Computed values

Calculations on MgScTiCSn (Pmmm, No. 47) with r2SCAN+rVV10 yield a volume of the conventional unit cell of 83.52 Å³ and a number of atoms in the cell of 5.
With PBEsol, we obtain for YAgSn (F-43m) a cell volume V (Z = 4) of 293.2 Å³.
Calculations on SiSeS (Cmmm) with HSE06 yield a cell volume V of 445.7 Å³ and a number of formula units Z of 4.
With GFN1-xTB (tight binding), we obtain for Ga3BP4 (Amm2) a unit cell volume of 318.4 Å³ and a number of atoms in the cell of 16.
With LDA, we obtain for ScGaAlN3 (P3m1) a unit cell volume (Z = 1) of 56.19 Å³.
With r2SCAN+rVV10, we obtain for Ba2YPO6 (Fm-3m, No. 225) a cell volume (Z = 4) of 511.2 Å³.
With r2SCAN+D4, we obtain for Cu5Al2Si (I4/mmm, No. 139) a volume of the conventional unit cell of 195.3 Å³ and a number of formula units Z of 2.
Calculations on α-AgF2 (Pbca) with LDA yield a unit cell volume (Z = 4) of 156.1 Å³.
With r2SCAN, we obtain for cubic perovskite CsSrF3 a volume of the conventional unit cell (5 atoms) of 108.0 Å³ and a volume per atom of 21.61 Å³.
Calculations on Sc4TiN4 (I4/m, No. 87) with r2SCAN yield a unit cell volume (18 atoms) of 221.5 Å³ and a volume per atom of 12.30 Å³.
Calculations on Ca2TiSnSi2O10 (P-1, No. 2) with HSE06 yield a unit cell volume (Z = 1) of 190.4 Å³.
With r2SCAN+rVV10, we obtain for MnAu3In20Se32 (Fmm2, No. 42) a cell volume V of 6315 Å³ and a number of formula units Z of 4.
Calculations on Cu3AuAg6 (C2, No. 5) with SevenNet-l3i5 (machine-learned potential) yield a unit-cell volume of 326.7 Å³ and a number of formula units Z of 2.
With r2SCAN, we obtain for Na2Rh2GeO6 (C2/m, No. 12) a unit-cell volume of 251.2 Å³ and a number of atoms in the cell of 22.
Calculations on BaHfP2 (R-3m, No. 166) with r2SCAN+SOC yield a volume of the unit cell (hexagonal axes, Z = 3) of 294.6 Å³.
Calculations on Mn2NF (Cm, No. 8) with r2SCAN yield a cell volume V (Z = 2) of 98.64 Å³.
Calculations on MgFe2Mo2O8Cl2 (C2/m, No. 12) with r2SCAN+U yield a volume of the conventional unit cell of 501.9 Å³, a number of atoms in the cell of 30 and a volume per atom of 16.73 Å³.
With PBEsol, we obtain for Pt4CoNiCu8 (P2/m, No. 10) a cell volume (14 atoms) of 175.7 Å³.
Calculations on Ge2ZrF8 (C2/m, No. 12) with vdW-DF2 (remark: doubtful: it relaxed to a cell whose proportions differ from the given one's by over 8%) yield a volume of the conventional unit cell (Z = 2) of 357.6 Å³.
Calculations on LiBeN (P4/nmm, No. 129) with r2SCAN+rVV10 yield a volume of the unit cell of 42.66 Å³ and a number of atoms in the cell of 6.
With HSE06, we obtain for V2CuGa (Pmmm) a unit-cell volume (4 atoms) of 52.12 Å³.
With PBEsol, we obtain for Sr3Au2Sn (P4/mmm, No. 123) a cell volume (Z = 1) of 168.6 Å³.
With PBE+D3(BJ), we obtain for wurtzite HgSe a unit cell volume of 119.4 Å³ and a number of formula units Z of 2.
Calculations on Mo2AuC (P63/mmc, No. 194) with r2SCAN+SOC yield a cell volume (8 atoms) of 111.4 Å³.